With DFT (r2SCAN), we obtain for InNi₄Zr in F-43m a bare intraband plasma frequency ħω_p of 3.09 eV, a lowest-energy plasmon of 14.29 eV, a −ε_1/ε_2 at 633 nm of 0.13, an absorptance averaged over the solar spectrum in the opaque limit of 39 %, a daylight transmission at 10 nm thickness of 23 % and an average interband ε₂ between 800 and 2500 nm of 46.

With DFT (r2SCAN), we obtain for AlAu₈Sn₂ in C2/m a bare intraband plasma frequency ħω_p of 6.22 eV, a minimum unscreened ħω_p over polarizations of 5.41 eV, a lowest-energy plasmon of 10.46 eV, a −ε_1/ε_2 at 633 nm of 0.96, an absorptance averaged over the solar spectrum in the opaque limit of 23 % and a daylight transmission at 10 nm thickness of 23 %.

With DFT (r2SCAN), we obtain for GaMgN in P4/nmm a bare intraband plasma frequency ħω_p of 6.13 eV, a minimum unscreened ħω_p over polarizations of 0.70 eV, a lowest-energy plasmon of 11.93 eV, a −ε_1/ε_2 at 633 nm of 1.2 and an absorptance averaged over the solar spectrum in the opaque limit of 37 %.

Calculations on TaMo3B2C2 in Amm2 with DFT (r2SCAN) yield a bare intraband plasma frequency ħω_p of 4.01 eV, a minimum unscreened ħω_p over polarizations of 2.58 eV, an absorptance averaged over the solar spectrum in the opaque limit of 42 %, a daylight transmission at 10 nm thickness of 14 %, a hyperbolic window width of 0.00 eV and an average interband ε₂ between 800 and 2500 nm of 36.

With DFT (r2SCAN), we obtain for Ca2LaPd2 in P21/m a bare intraband plasma frequency ħω_p of 2.41 eV, a minimum unscreened ħω_p over polarizations of 2.07 eV, a lowest-energy plasmon of 9.30 eV, a −ε_1/ε_2 at 633 nm of 0.34, an absorptance averaged over the solar spectrum in the opaque limit of 45 % and a daylight transmission at 10 nm thickness of 41 %.

With DFT (r2SCAN), we obtain for BiO₆Rh₃ in Cmmm a bare intraband plasma frequency ħω_p of 2.70 eV, a minimum unscreened ħω_p over polarizations of 1.69 eV, an absorptance averaged over the solar spectrum in the opaque limit of 60 %, a daylight transmission at 10 nm thickness of 44 %, a hyperbolic window width of 0.35 eV and an average interband ε₂ between 800 and 2500 nm of 14.

With DFT (r2SCAN), we obtain for GaLa₄OZn in Cmcm a bare intraband plasma frequency ħω_p of 2.52 eV, a minimum unscreened ħω_p over polarizations of 2.35 eV, a lowest-energy plasmon of 10.75 eV, a −ε_1/ε_2 at 633 nm of 0.15, an absorptance averaged over the solar spectrum in the opaque limit of 43 % and a daylight transmission at 10 nm thickness of 26 %.

Calculations on AcGa₂Ir₂Li in P-3m1 with DFT (r2SCAN) yield a bare intraband plasma frequency ħω_p of 5.02 eV, a minimum unscreened ħω_p over polarizations of 4.25 eV, a lowest-energy plasmon of 13.08 eV, a −ε_1/ε_2 at 633 nm of 0.40, an absorptance averaged over the solar spectrum in the opaque limit of 36 % and a daylight transmission at 10 nm thickness of 22 %.

Calculations on SrPt2O4 in I41/a with DFT (r2SCAN) yield a bare intraband plasma frequency ħω_p of 2.22 eV, a minimum unscreened ħω_p over polarizations of 1.94 eV, a lowest-energy plasmon of 2.13 eV, an extent of the optically clear region above the plasmon energy of 0.54 eV, a −ε_1/ε_2 at 633 nm of 0.23 and an absorptance averaged over the solar spectrum in the opaque limit of 54 %.

With DFT (r2SCAN), we obtain for AlGeW in P3₂12 a bare intraband plasma frequency ħω_p of 2.84 eV, a minimum unscreened ħω_p over polarizations of 2.35 eV, a lowest-energy plasmon of 20.64 eV, an absorptance averaged over the solar spectrum in the opaque limit of 55 %, a daylight transmission at 10 nm thickness of 26 % and a hyperbolic window width of 0.00 eV.

Calculations on Hf₃Ni₂Zr₂ in C2/m with DFT (r2SCAN) yield a bare intraband plasma frequency ħω_p of 2.89 eV, a minimum unscreened ħω_p over polarizations of 2.43 eV, a lowest-energy plasmon of 17.08 eV, a −ε_1/ε_2 at 633 nm of 0.14, an absorptance averaged over the solar spectrum in the opaque limit of 41 % and a daylight transmission at 10 nm thickness of 22 %.

With DFT (r2SCAN), we obtain for TaRh6Pt2 in C2/m a bare intraband plasma frequency ħω_p of 4.23 eV, a minimum unscreened ħω_p over polarizations of 4.06 eV, a −ε_1/ε_2 at 633 nm of 0.61, an absorptance averaged over the solar spectrum in the opaque limit of 25 %, a daylight transmission at 10 nm thickness of 13 % and a hyperbolic window width of 0.00 eV.

With DFT (r2SCAN), we obtain for La₈MgZn₂ in C2/m a bare intraband plasma frequency ħω_p of 2.42 eV, a minimum unscreened ħω_p over polarizations of 2.09 eV, a lowest-energy plasmon of 10.56 eV, a −ε_1/ε_2 at 633 nm of 0.57, an absorptance averaged over the solar spectrum in the opaque limit of 31 % and a daylight transmission at 10 nm thickness of 21 %.

With DFT (r2SCAN), we obtain for Al₃NbPd₂ in P4/mmm a bare intraband plasma frequency ħω_p of 5.00 eV, a minimum unscreened ħω_p over polarizations of 4.86 eV, a lowest-energy plasmon of 18.39 eV, a −ε_1/ε_2 at 633 nm of 0.16, an absorptance averaged over the solar spectrum in the opaque limit of 40 % and a daylight transmission at 10 nm thickness of 27 %.

With DFT (r2SCAN), we obtain for Cu₂La₂Rh₅Sb in P4/mbm a bare intraband plasma frequency ħω_p of 3.08 eV, a minimum unscreened ħω_p over polarizations of 2.71 eV, a lowest-energy plasmon of 11.01 eV, an absorptance averaged over the solar spectrum in the opaque limit of 44 %, a daylight transmission at 10 nm thickness of 23 % and a hyperbolic window width of 0.00 eV.

Calculations on Al₂OZr₃ in P4₁32 with DFT (r2SCAN) yield a bare intraband plasma frequency ħω_p of 1.73 eV, a lowest-energy plasmon of 16.45 eV, an absorptance averaged over the solar spectrum in the opaque limit of 45 %, a daylight transmission at 10 nm thickness of 23 % and an average interband ε₂ between 800 and 2500 nm of 36.

Calculations on Ba2ZnIn3Sn4 in P-4m2 with DFT (r2SCAN) yield a bare intraband plasma frequency ħω_p of 4.56 eV, a minimum unscreened ħω_p over polarizations of 1.14 eV, a lowest-energy plasmon of 10.91 eV, an absorptance averaged over the solar spectrum in the opaque limit of 38 %, a daylight transmission at 10 nm thickness of 17 % and a hyperbolic window width of 0.30 eV.

Calculations on Cu₆GeSn in P-6m2 with DFT (r2SCAN) yield a bare intraband plasma frequency ħω_p of 6.96 eV, a minimum unscreened ħω_p over polarizations of 6.81 eV, a lowest-energy plasmon of 15.02 eV, a −ε_1/ε_2 at 633 nm of 0.40, an absorptance averaged over the solar spectrum in the opaque limit of 29 % and a daylight transmission at 10 nm thickness of 23 %.

Calculations on Ge₄Pt₃RuY₂ in P-4m2 with DFT (r2SCAN) yield a bare intraband plasma frequency ħω_p of 4.04 eV, a minimum unscreened ħω_p over polarizations of 2.05 eV, a lowest-energy plasmon of 17.57 eV, a −ε_1/ε_2 at 633 nm of 0.18, an absorptance averaged over the solar spectrum in the opaque limit of 44 % and a daylight transmission at 10 nm thickness of 29 %.

Calculations on Al₅CoNb in P4/mmm with DFT (r2SCAN) yield a bare intraband plasma frequency ħω_p of 4.89 eV, a minimum unscreened ħω_p over polarizations of 3.82 eV, a lowest-energy plasmon of 17.60 eV, an absorptance averaged over the solar spectrum in the opaque limit of 46 %, a daylight transmission at 10 nm thickness of 29 % and a hyperbolic window width of 0.00 eV.

With DFT (r2SCAN), we obtain for AlGaSrZn₂ in Imm2 a bare intraband plasma frequency ħω_p of 5.68 eV, a minimum unscreened ħω_p over polarizations of 5.59 eV, a lowest-energy plasmon of 12.36 eV, an absorptance averaged over the solar spectrum in the opaque limit of 40 %, a daylight transmission at 10 nm thickness of 19 % and a hyperbolic window width of 0.00 eV.

With DFT (r2SCAN), we obtain for La2MnAgC in P4/mmm a bare intraband plasma frequency ħω_p of 2.78 eV, a minimum unscreened ħω_p over polarizations of 2.19 eV, a lowest-energy plasmon of 10.98 eV, an absorptance averaged over the solar spectrum in the opaque limit of 49 %, a daylight transmission at 10 nm thickness of 32 % and a hyperbolic window width of 0.00 eV.

With DFT (r2SCAN), we obtain for Al₇Hf₃Pd₂ in R-3m a bare intraband plasma frequency ħω_p of 3.30 eV, a minimum unscreened ħω_p over polarizations of 3.09 eV, a lowest-energy plasmon of 17.03 eV, an absorptance averaged over the solar spectrum in the opaque limit of 45 %, a daylight transmission at 10 nm thickness of 18 % and a hyperbolic window width of 0.00 eV.

With DFT (r2SCAN), we obtain for GaRuZn₂ in P2₁/m a bare intraband plasma frequency ħω_p of 3.98 eV, a minimum unscreened ħω_p over polarizations of 2.71 eV, a lowest-energy plasmon of 17.06 eV, an absorptance averaged over the solar spectrum in the opaque limit of 51 %, a daylight transmission at 10 nm thickness of 26 % and a hyperbolic window width of 0.00 eV.